First-principles data

According to SevenNet-l3i5 (machine-learned potential), Sn2PbO6 (tin lead oxide) (#8) has a cell volume V of 251.2 Å³ and a number of atoms in the cell of 18.

At the HSE06+D3 level, thallium bismuth telluride (TlBiTe2) (#166) shows a unit cell volume (hexagonal axes) of 394.8 Å³, a number of atoms in the cell of 12 and a volume per atom of 32.90 Å³.

At the r²SCAN level, trigonal potassium hexafluorogermanate shows a volume of the unit cell (9 atoms) of 125.7 Å³.

According to PET-OMAD-S (machine-learned potential), Ta9Nb2 (C2/m) has a conventional cell volume of 388.3 Å³ and a number of formula units Z of 2.

At the PBE+U level, AgMnTi2F11 (silver manganese titanium fluoride) (#12) shows a cell volume V (30 atoms) of 425.1 Å³.

At the MACE-MPA-0 (machine-learned potential) level, CGe2Si3 (#119) (remark: doubtful: it relaxed to a cell whose proportions differ from the given one's by over 8%) shows a cell volume V (Z = 2) of 205.5 Å³.

At the PBE+D3(BJ) level, SSeSn (#9) shows a volume of the conventional unit cell of 337.8 Å³, a number of atoms in the cell of 12 and a volume per atom of 28.15 Å³.

According to SevenNet-0 (machine-learned potential), SnHf3O8 (tin hafnium oxide) (#156) has a volume of the conventional unit cell (12 atoms) of 363.2 Å³.

According to r²SCAN, CaFeNi2B2 (P6/mmm) has a cell volume V (Z = 3) of 200.0 Å³.

At the r²SCAN level, LaRu2RhB2 (Cmmm) shows a conventional cell volume (12 atoms) of 162.6 Å³ and a volume per atom of 13.55 Å³.

At the r²SCAN level, KNbMnH6 (potassium niobium manganese hydride) (#15) shows a unit cell volume (36 atoms) of 434.5 Å³ and a volume per atom of 12.07 Å³.

At the AM05 level, Tl2PbCl4 (thallium lead chloride) (#12) shows a cell volume V of 495.3 Å³ and a number of formula units Z of 2.

According to SevenNet-0 (machine-learned potential), Bi3SbSeTe5 (#44) has a unit cell volume (20 atoms) of 664.6 Å³.

According to optPBE-vdW, LaYGa2 (Amm2) has a conventional cell volume (8 atoms) of 210.8 Å³.

According to AM05, Pd3PtSi8 (Pm-3m) has a unit cell volume of 189.4 Å³ and a number of formula units Z of 1.

According to PBEsol, cubic cadmium telluride has a unit cell volume (Z = 4) of 274.9 Å³.

At the WC level, simple cubic germanium (#221) shows a cell volume of 19.59 Å³ and a number of atoms in the cell of 1.

At the r²SCAN level, zinc-blende mercury telluride shows a unit-cell volume of 283.4 Å³ and a number of formula units Z of 4.

According to r²SCAN, Au4SbPBi2 (I-4) has a volume of the unit cell of 407.9 Å³, a number of formula units Z of 2 and a volume per atom of 25.49 Å³.

At the r²SCAN level, ScSn2NbO6 (scandium tin niobium oxide) (#38) shows a conventional cell volume of 280.8 Å³ and a number of formula units Z of 2.

At the LDA level, NaZr2BiTe2 (sodium zirconium bismuth telluride) (#166) shows a unit cell volume (hexagonal axes, Z = 3) of 477.0 Å³ and a volume per atom of 26.50 Å³.

According to PBE0-1/3+SOC, CuAg3Ge2S4Te2 (P1) has a unit cell volume (Z = 1) of 290.9 Å³ and a volume per atom of 24.25 Å³.

At the PET-MAD-S 1.6 (machine-learned potential) level, IrNi3Si8 (iridium nickel silicide) (#166) shows a cell volume V (hexagonal axes) of 487.5 Å³, a number of formula units Z of 3 and a volume per atom of 13.54 Å³.

According to r²SCAN, intermetallic YMnAl2 (#63) has a unit-cell volume (16 atoms) of 309.6 Å³ and a volume per atom of 19.35 Å³.